Calculated properties

At the HSE06 level, C38H30N2O2 (space group P-1) shows a calculated energy gap of 2.9 eV.